Simulation summary

Within r²SCAN, the (221) surface of LaPd3Se4 in Pm-3n is found to have a surface energy of 0.73 J/m2.

Within r²SCAN, a Zn4PSeSCl(001) slab in #59 is found to have a surface energy of 0.04 J/m2.

Within GGA-PBEsol, the (11-20) surface of 1T-PdSe2 in P-3m1 (9.4 Å film) is found to have a surface energy of 0.81 J/m2.

The (011) surface of CrHfSbO6 in Pnc2 was studied in r²SCAN+U (remark: may be polar), where its surface energy equals 1.64 J/m2.

Within r²SCAN, an Ir2Co(001) slab in #71 is found to have a surface energy of 2.69 J/m2.

The (101) facet of monocalcium gallate (CaGa2O4) in #4 was studied in r²SCAN (remark: perhaps lowered by a distortion), where its surface energy equals 1.26 J/m2.

Within r²SCAN, the (11-20) surface of Zr3VIn2C2 in P3m1 (4.9 Å film) is found to have a surface energy of 1.94 J/m2.

Within r²SCAN+rVV10, a Sn2NaKCl6(2-1-13) slab in #146 is found to have a surface energy of 0.21 J/m2.

Within r²SCAN+rVV10, the (103) surface of MgCdBe2Se4 in I-42m is found to have a surface energy of 0.69 J/m2.

Within r²SCAN, the (100) surface of Sc2GeTe4 in C2/m (remark: may be polar) is found to have a surface energy of 0.38 J/m2.

Within r²SCAN, the (13-2) surface of Rb2Hf5TaN9 in Cm is found to have a surface energy of 1.20 J/m2.

The (211) surface of Th2In in I4/mcm was studied in r²SCAN, where its surface energy equals 1.12 J/m2.

Within r²SCAN, an Al6Mg4O12S(211) slab in #217 is found to have a surface energy of 1.71 J/m2.

Within r²SCAN+rVV10, a NiTaRb2S4(100) slab in #15 is found to have a surface energy of 0.24 J/m2.

The (0001) surface of ScFe6Sn6 in P6/mmm (ending in half a plane of Sn over Sn) was studied in r²SCAN, where its surface energy equals 0.98 J/m2.

a TaZr2C2N(11-20) slab in #156 (4.8 Å thick layer) was studied in SevenNet-0 (machine-learned potential), where its surface energy equals 2.62 J/m2.

Within GGA-PBEsol, a WTi(331) slab in #227 is found to have a surface energy of 2.67 J/m2.

Within r²SCAN+rVV10, an Al2MgSiN4(230) slab in #31 is found to have a surface energy of 2.43 J/m2.

an Al2GaPdLa(010) slab in #44 (8.7 Å thick layer) was studied in HSE (remark: doubtful: it includes the strain energy of another functional's geometry), where its surface energy equals 1.27 J/m2.

a CuNi2Ru2(110) slab in #139 (7.4 Å thick layer) was studied in LDA (VWN) (remark: doubtful: it includes the strain energy of another functional's geometry), where its surface energy equals 2.97 J/m2.

a C14 Mn2Ti(10-12) slab was studied in r²SCAN, where its surface energy equals 2.31 J/m2.

Within r²SCAN, a TaBaO3(111) slab in #221 is found to have a surface energy of 1.47 J/m2.

Within r²SCAN, the (010) surface of CaRuO4 in P-1 is found to have a surface energy of 0.70 J/m2.

Within GGA-PBEsol, the (100) surface of LaMn2GeSi in I4mm (4.0 Å film) is found to have a surface energy of 1.81 J/m2.

Within r²SCAN, an Al4Be5KB11O28(012) slab in #3 is found to have a surface energy of 1.45 J/m2.

an AlFePa(010) slab in #12 (non-spin-polarized) was studied in r²SCAN, where its surface energy equals 1.64 J/m2.

The (311) surface of C15 CaNi2 in Fd-3m was studied in r²SCAN, where its surface energy equals 1.24 J/m2.

Within r²SCAN+rVV10, an AuLaI2(20-1) slab in #12 is found to have a surface energy of 0.26 J/m2.

a TiNaCs2Br6(110) slab in #225 (7.7 Å thick layer) was studied in DFT-LDA (remark: doubtful: it includes the strain energy of another functional's geometry), where its surface energy equals 0.27 J/m2.

Within r²SCAN, a niobium gallium carbide MAX phase(10-11) slab (top layer a half layer of C, then Ga) is found to have a surface energy of 2.23 J/m2.

The (20-1) surface of Mn2Fe3 in C2/c was studied in r²SCAN, where its surface energy equals 1.98 J/m2.

The (11-20) surface of InGa4PSb4 in R3m (6.4 Å film) was studied in BLYP (remark: doubtful: it includes the strain energy of another functional's geometry), where its surface energy equals 0.27 J/m2.